Computed values

We ran PBEsol on Hf8Sn [I4/mmm] and found that its volume of the conventional unit cell (Z = 2) is 384.4 Å³ and its volume per atom is 21.35 Å³. We ran PBE on EuPbS2 [R-3m] and found that its conventional cell volume (hexagonal axes, Z = 3) is 317.7 Å³. We ran PBEsol on wurtzite GaAs and found that its unit-cell volume is 90.77 Å³ and its number of formula units Z is 2. When alpha-Ti [P63/mmc] is calculated with EAM (force field), the unit cell volume (2 atoms) is 35.34 Å³. We ran r2SCAN on TiReSi4 [P6222] and found that its cell volume is 237.8 Å³ and its number of atoms in the cell is 18. We ran r2SCAN on Mg5Pd [P-62m] and found that its cell volume is 116.6 Å³ and its number of atoms in the cell is 6. We ran HSE06 on orthorhombic InVO4 and found that its cell volume V is 326.9 Å³ and its number of atoms in the cell is 24. When SbSe2Br7 [P-1] is calculated with r2SCAN+D4, the unit cell volume (Z = 2) is 681.6 Å³.